DFT results

PBEsol gives WNbO$_5$ in Amm2, #38 a volume of the unit cell of 187.9 Å³, a number of formula units Z of 2 and a volume per atom of 13.42 Å³.

PBEsol predicts that cesium hexachloropalladate(IV) (Cs$_2$PdCl$_6$) in Fm-3m, #225 has a volume of the unit cell of 1052 Å³, a number of atoms in the cell of 36 and a volume per atom of 29.22 Å³.

HSE06 gives Ga$_5$As$_2$Sb$_3$ in R-3m, #166 a volume of the unit cell (hexagonal axes) of 651.9 Å³ and a number of formula units Z of 3.

HSE06 predicts that TaWMo2Ru2Pt2 in Cmmm has a volume of the unit cell of 238.6 Å³ and a number of atoms in the cell of 16.

PET-OMat-S (machine-learned potential) gives Sn$_3$Ag$_2$Au in Cmmm, #65 a volume of the unit cell of 270.1 Å³ and a number of formula units Z of 2.

PBEsol predicts that PtPd$_7$Ru in Imm2, #44 (remark: doubtful: the cells may be in different spin or electronic states, so their differences needn't come from the stated change) has a volume of the unit cell (18 atoms) of 260.8 Å³.

r2SCAN predicts that osmium diselenide (OsSe$_2$) in Pnnm, #58 has a volume of the unit cell (Z = 2) of 111.3 Å³ and a volume per atom of 18.55 Å³.

r²SCAN+rVV10 predicts that TiP-type HfAs has a volume of the unit cell (8 atoms) of 156.6 Å³.

PBEsol predicts that lithium aluminum disulfide (LiAlS$_2$) in P3m1, #156 has a volume of the unit cell (Z = 1) of 68.03 Å³.

MS-PBEl predicts that SnCl2F in I4/mmm has a volume of the unit cell of 488.1 Å³, a number of atoms in the cell of 16 and a volume per atom of 30.51 Å³.

r2SCAN gives Al$_5$Ag$_3$IrRu in Cm, #8 a volume of the unit cell (Z = 2) of 334.7 Å³ and a volume per atom of 16.73 Å³.

HSEsol predicts that MgPd3Ni2 in P-3m1 has a volume of the unit cell (6 atoms) of 82.29 Å³ and a volume per atom of 13.72 Å³.